First-principles data

According to r2SCAN, rubidium gold oxide (RbAuO$_{2}$) [Cmcm, orthorhombic] has a high-frequency edge of the phonon DOS of 673 1/cm, a highest zone-center longitudinal optical phonon frequency of 673 1/cm, a mean phonon frequency of 272 1/cm, a Debye temperature θ$_{D}$ from the average phonon frequency of 522 K, a maximum phonon gap of 191 1/cm and a vibrational zero-point energy of 50.7 meV/atom.
At the r2SCAN level, Sc$_{4}$As$_{3}$Te [Cmmm, orthorhombic] shows a high-frequency edge of the phonon DOS of 280 1/cm, a mean phonon frequency of 173 1/cm, a Debye temperature θ$_{D}$ from the average phonon frequency of 332 K, a maximum phonon gap of 0 1/cm, a vibrational zero-point energy of 32.1 meV/atom and a specific heat at constant volume at 298 K of 0.352 J/(g K).
According to r2SCAN, Ba(BF$_{4}$)F [Pmn2$_{1}$, orthorhombic] (remark: has imaginary modes) has a high-frequency edge of the phonon DOS of 1246 1/cm and a highest zone-center longitudinal optical phonon frequency of 1246 1/cm.
At the r2SCAN+U level, K2CoV2O7 [P-421m] shows a high-frequency edge of the phonon DOS of 983 1/cm, a highest zone-center longitudinal optical phonon frequency of 981 1/cm, a mean phonon frequency of 352 1/cm, a Debye temperature θ$_{D}$ from the average phonon frequency of 676 K, a maximum phonon gap of 222 1/cm and a vibrational zero-point energy of 65.5 meV/atom.
At the r2SCAN level, Zn$_{2}$Si$_{2}$SbAs$_{3}$ [C2, monoclinic] shows a high-frequency edge of the phonon DOS of 407 1/cm, a highest zone-center longitudinal optical phonon frequency of 392 1/cm, a mean phonon frequency of 204 1/cm, a Debye temperature θ$_{D}$ from the average phonon frequency of 391 K, a maximum phonon gap of 110 1/cm and a vibrational zero-point energy of 37.9 meV/atom.
At the r2SCAN+rVV10 level, 2H-MoSe2 [P63/mmc] shows a high-frequency edge of the phonon DOS of 355 1/cm, a mean phonon frequency of 204 1/cm, a Debye temperature θ$_{D}$ from the average phonon frequency of 392 K, a maximum phonon gap of 31 1/cm, a vibrational zero-point energy of 38.0 meV/atom and a specific heat at constant volume at 298 K of 0.269 J/(g K).
At the r2SCAN+U level, Co$_{2}$Te$_{3}$O$_{8}$ [C2/c, monoclinic] shows a high-frequency edge of the phonon DOS of 754 1/cm, a highest zone-center longitudinal optical phonon frequency of 751 1/cm, a mean phonon frequency of 335 1/cm, a Debye temperature θ$_{D}$ from the average phonon frequency of 643 K, a maximum phonon gap of 12 1/cm and a vibrational zero-point energy of 62.4 meV/atom.
According to r2SCAN, SrPtSbO$_{6}$ [P312, trigonal] (remark: may be too low, without LO-TO splitting) has a high-frequency edge of the phonon DOS of 666 1/cm.
At the r2SCAN level, antifluorite dicalcium silicide shows a high-frequency edge of the phonon DOS of 292 1/cm, a highest zone-center longitudinal optical phonon frequency of 292 1/cm, a mean phonon frequency of 176 1/cm, a Debye temperature θ$_{D}$ from the average phonon frequency of 337 K, a maximum phonon gap of 0 1/cm and a vibrational zero-point energy of 32.7 meV/atom.
At the r2SCAN level, SrSnSi$_{3}$O$_{9}$ [P-6c2, hexagonal] shows a high-frequency edge of the phonon DOS of 1120 1/cm, a mean phonon frequency of 482 1/cm, a Debye temperature θ$_{D}$ from the average phonon frequency of 925 K, a maximum phonon gap of 115 1/cm, a vibrational zero-point energy of 89.6 meV/atom and a specific heat at constant volume at 298 K of 0.526 J/(g K).
According to r2SCAN, Cd$_{3}$O$_{2}$S [Cc, monoclinic] has a high-frequency edge of the phonon DOS of 463 1/cm, a highest zone-center longitudinal optical phonon frequency of 457 1/cm, a mean phonon frequency of 226 1/cm, a Debye temperature θ$_{D}$ from the average phonon frequency of 433 K, a maximum phonon gap of 60 1/cm and a vibrational zero-point energy of 42.0 meV/atom.
According to r2SCAN, lithium diphosphate (Li$_{4}$P$_{2}$O$_{7}$) [P-1, triclinic] has a high-frequency edge of the phonon DOS of 1255 1/cm, a highest zone-center longitudinal optical phonon frequency of 1255 1/cm, a mean phonon frequency of 505 1/cm, a Debye temperature θ$_{D}$ from the average phonon frequency of 969 K, a maximum phonon gap of 164 1/cm and a vibrational zero-point energy of 93.9 meV/atom.
At the r2SCAN level, RbB3N2H12 [P21/c] shows a high-frequency edge of the phonon DOS of 3469 1/cm, a mean phonon frequency of 1190 1/cm, a Debye temperature θ$_{D}$ from the average phonon frequency of 2282 K, a maximum phonon gap of 959 1/cm, a vibrational zero-point energy of 221.2 meV/atom and a specific heat at constant volume at 298 K of 1.01 J/(g K).
According to r2SCAN, PrNi$_{2}$B$_{2}$C [I4/mmm, tetragonal] has a high-frequency edge of the phonon DOS of 1252 1/cm, a mean phonon frequency of 367 1/cm, a Debye temperature θ$_{D}$ from the average phonon frequency of 704 K, a maximum phonon gap of 405 1/cm, a vibrational zero-point energy of 68.3 meV/atom and a specific heat at constant volume at 298 K of 0.393 J/(g K).
According to r2SCAN, AgMg2WO6 [P1] (remark: may be too low, without LO-TO splitting) has a high-frequency edge of the phonon DOS of 807 1/cm.
At the r2SCAN level, La2O2(O2) [Immm] shows a high-frequency edge of the phonon DOS of 869 1/cm, a mean phonon frequency of 280 1/cm, a Debye temperature θ$_{D}$ from the average phonon frequency of 538 K, a maximum phonon gap of 330 1/cm, a vibrational zero-point energy of 52.1 meV/atom and a specific heat at constant volume at 298 K of 0.368 J/(g K).
At the r2SCAN level, barium praseodymium ruthenium oxide (Ba$_{2}$PrRuO$_{6}$) [C2/m, monoclinic] shows a high-frequency edge of the phonon DOS of 757 1/cm, a mean phonon frequency of 277 1/cm, a Debye temperature θ$_{D}$ from the average phonon frequency of 531 K, a vibrational zero-point energy of 51.5 meV/atom and a specific heat at constant volume at 298 K of 0.340 J/(g K).
According to r2SCAN+rVV10, NaClO4·2H2O [P-1] has a high-frequency edge of the phonon DOS of 3767 1/cm, a highest zone-center longitudinal optical phonon frequency of 3767 1/cm, a mean phonon frequency of 847 1/cm, a Debye temperature θ$_{D}$ from the average phonon frequency of 1624 K, a maximum phonon gap of 1924 1/cm and a vibrational zero-point energy of 157.5 meV/atom.
According to r2SCAN, Ni7Si [Fm-3m] has a high-frequency edge of the phonon DOS of 335 1/cm, a mean phonon frequency of 221 1/cm, a Debye temperature θ$_{D}$ from the average phonon frequency of 423 K, a maximum phonon gap of 0 1/cm, a vibrational zero-point energy of 41.0 meV/atom and a specific heat at constant volume at 298 K of 0.411 J/(g K).
At the r2SCAN level, SmAsSe [P4/nmm, tetragonal] (remark: has imaginary modes; may be too low, without LO-TO splitting) shows a high-frequency edge of the phonon DOS of 193 1/cm.
According to r2SCAN, platinum titanium oxide (PtTiO$_{4}$) [I4$_{1}$md, tetragonal] has a high-frequency edge of the phonon DOS of 780 1/cm, a highest zone-center longitudinal optical phonon frequency of 779 1/cm, a mean phonon frequency of 399 1/cm, a Debye temperature θ$_{D}$ from the average phonon frequency of 766 K, a maximum phonon gap of 85 1/cm and a vibrational zero-point energy of 74.3 meV/atom.
According to r2SCAN+U, Ca$_{3}$Mn$_{2}$Si$_{4}$O$_{14}$ [C2/c, monoclinic] has a high-frequency edge of the phonon DOS of 1081 1/cm, a highest zone-center longitudinal optical phonon frequency of 1076 1/cm, a mean phonon frequency of 452 1/cm, a Debye temperature θ$_{D}$ from the average phonon frequency of 868 K, a maximum phonon gap of 125 1/cm and a vibrational zero-point energy of 84.1 meV/atom.
According to r2SCAN, actinium oxide (Ac$_{2}$O$_{3}$) [P-3m1, trigonal] has a high-frequency edge of the phonon DOS of 520 1/cm, a highest zone-center longitudinal optical phonon frequency of 520 1/cm, a mean phonon frequency of 232 1/cm, a Debye temperature θ$_{D}$ from the average phonon frequency of 444 K, a maximum phonon gap of 0 1/cm and a vibrational zero-point energy of 43.1 meV/atom.
According to r2SCAN, zirconium gallium carbide (Zr$_{4}$GaC$_{3}$) [P6$_{3}$/mmc, hexagonal] has a high-frequency edge of the phonon DOS of 644 1/cm.